DFT results

## NbO(SeO3)F (No. 1)
r²SCAN+rVV10 results
conventional cell volume (Z = 2): 195.0 Å³